{"formula": "Zn3Pd3IrMn2", "sg": "P-1", "xc": "r²SCAN", "unit cell volume (18 atoms) [Å³]": 252.0}
{"formula": "ZnBeMgSe3", "sg": "P3m1", "xc": "MACE-MPA-0+D3(BJ) (machine-learned potential)", "unit cell volume (6 atoms) [Å³]": 131.0}
{"formula": "Sn17Ge2", "sg": "P1", "xc": "r²SCAN", "unit cell volume (19 atoms) [Å³]": 669.8}
{"formula": "antiperovskite Sc3AlC", "sg": "Pm-3m", "xc": "LDA", "cell volume (5 atoms) [Å³]": 86.51, "volume per atom [Å³]": 17.30}
{"formula": "Co4Ga3Ge", "sg": "R3", "xc": "r²SCAN", "unit cell volume (hexagonal axes, Z = 3) [Å³]": 292.1, "volume per atom [Å³]": 12.17}
{"formula": "AgCuPt2Mn4", "sg": "C222", "xc": "HISS", "remark": "not the ground state", "unit-cell volume [Å³]": 253.3, "number of atoms in the cell": 16}
{"formula": "Mo3KSe3", "sg": "P63/m", "xc": "r²SCAN", "cell volume [Å³]": 328.6, "number of atoms in the cell": 14, "volume per atom [Å³]": 23.47}
{"formula": "Ga4As3P", "sg": "Cm", "xc": "LDA", "unit cell volume [Å³]": 344.7, "number of formula units Z": 2, "volume per atom [Å³]": 21.54}